Computed values

Ce1 Cr1 O6 Zr1 (space group P4₂nm) / r2SCAN+U / Curie temperature 21 K / mean field temperature 27 K / Curie Weiss temperature 27 K / magnon bandwidth 10 meV / spin wave stiffness 34 meV Å² / exchange stiffness 0.24 pJ/m
CsCuSe (space group P63/mmc) / GGA-PBEsol (remark: doubtful) / elastic constant C11 86.68 GPa / Poisson's ratio (Hill average) 0.257 / longitudinal speed of sound in a polycrystal 3.511 km/s / transverse speed of sound in a polycrystal 2.007 km/s / elastic Debye temperature 220.1 K
Pd2SnSi (space group Pmn21) / r²SCAN / shear modulus 50.9 GPa / Young's modulus 135 GPa / Poisson ratio 0.33 / density 8.76 g/cm³ / hydrostatic bulk modulus 131 GPa / universal anisotropy index 1.4
Br4 Cs2 In1 K1 (space group P2/m), under 4.5 GPa / r²SCAN / lowest optical phonon at the zone centre (negative if imaginary) -28.46 cm⁻¹ / mean electronic relative permittivity 3.439 / long-wavelength refractive index (mean over directions) 1.855
β-NdIr₂Si₂ / r²SCAN / colour CIELAB (L*) 76 / colour CIELAB (a*) -3 / colour CIELAB (b*) 7 / colour CIELAB (C*) 7
hexagonal InN(0001)A on a cubic Rb₂TeCl₆(111) substrate / r2SCAN+rVV10 with HSE06 band edges / valence offset (film less substrate) 0.17 eV / conduction offset (film less substrate) -2.22 eV
Rb3Bi2As (space group C2/c) / r2SCAN+rVV10 / plasma frequency 2.40 eV / rms Fermi velocity 5.05 ×10⁵ m/s / resistivity times mean free path 46.8 ×10⁻¹⁶ Ω m² / lowest plasma frequency 0.83 eV / highest plasma frequency 3.76 eV / resistivity times mean free path along best axis 20.7 ×10⁻¹⁶ Ω m²
La8 S3 Se4 Si1 (space group R3̄m) / r2SCAN+rVV10 (remark: metallic, and in good metals electrons carry most of the heat) / bulk over shear modulus 1.86 / longitudinal sound speed 4.71 km/s / transverse sound speed 2.64 km/s / mean sound speed 2.93 km/s / Debye temperature 290 K / minimum lattice thermal conductivity 0.61 W/(m K)
barium cobalt vanadate (space group R3̄) / r2SCAN+U / electrons per atom (filled shells, Ba 5p) 5.9 / band centre from the valence band top (filled shells, Ba 5p) -11.25 eV / electrons per atom (filled shells, Co 3d) 7.1 / band centre from the valence band top (filled shells, Co 3d) -2.62 eV / electrons per atom (filled shells, V 3d) 2.9 / band centre from the valence band top (filled shells, V 3d) -3.88 eV
S11 Sc7 Zr2 (space group P1̄) / r²SCAN / energy of formation -2.11 eV per atom
orthorhombic Ni₃B(001) grown on orthorhombic Cu₂CdSiSe₄(110) / r2SCAN+rVV10 (remark: this method failed a lab check: work of separation) / work of separation 1.79 J/m²
Nb1 Sc1 Te3 (space group R3m) / GGA-PBEsol / volume 26.2 Å³ per atom
Ge1 Ni3 Zn2 (space group Cmmm) / r²SCAN / reflectance (450 nm) 39 % / reflectance (550 nm) 47 % / reflectance (633 nm) 52 % / reflectance (650 nm) 53 %
Y3MnO6 (space group Cmc21), at 300 K / r2SCAN+U / lattice thermal conductivity within one 100 nm grain (a) 2.2 W/(m K) / lattice thermal conductivity within one 100 nm grain (b) 2.0 W/(m K) / lattice thermal conductivity within one 100 nm grain (c) 2.9 W/(m K)
Al2 N1 Ti2 (space group R3̄m) / GGA-PBEsol / volume 14.2 Å³ per atom
CaZn2N2 (space group P-3m1) / B3LYP / energy of formation -0.43 eV per atom
Fe1 Ga1 Nd3 S7 (space group P6₃) / HSE (remark: 4f levels left out) / theoretical least direct gap 2.84 eV
Y2S2Te (space group P-3m1) / GGA-PBEsol / density 4.793 g/cm³ / mean distance to the nearest neighbour 2.781 Å / lattice constant a 4.431 Å / lattice constant c 7.530 Å / mean distance from the Y site to its 4 nearest neighbours 2.687 Å
C14H9CuN6S (space group Ama2) / HSE / theoretical band gap 1.40 eV
Ba2CaPtO6 (space group Fm-3m) / r²SCAN / site moments (Pt) 0.62 μB / site moments (O) 0.17 μB
cobalt gallate (space group Imma) / RPBE / lattice constant a 5.867 Å / lattice constant b 6.064 Å / lattice constant c 8.567 Å
Ca2 Mg1 Rh2 Sn3 (space group Cm) / r²SCAN / shear modulus 34.8 GPa / Young's modulus 89.5 GPa / Poisson ratio 0.29 / density 6.25 g/cm³ / hydrostatic bulk modulus 68.7 GPa / universal anisotropy index 0.61
CdAlSbTe (space group R3m) / Boltzmann equation in r2SCAN / share of the lattice thermal conductivity that is tunnelling between modes at 300 K by the Boltzmann equation in r2SCAN 1.00 % / ratio of the best direction's lattice thermal conductivity to the worst's at 300 K by the Boltzmann equation in r2SCAN 1.39 / lattice thermal conductivity in its worst direction at 300 K by the Boltzmann equation in r2SCAN 7.01 W/(m K) / mean width of the phonons, as a share of their frequency, at 300 K by the Boltzmann equation in r2SCAN 0.90 % / mean lattice thermal conductivity at 300 K by the Boltzmann equation in r2SCAN 8.84 W/(m K)
Au5 Sb1 Sn4 (space group R3̄m) / r²SCAN / colour CIELAB (L*) 93 / colour CIELAB (a*) 0.00 / colour CIELAB (b*) 0.00 / colour CIELAB (C*) 0.00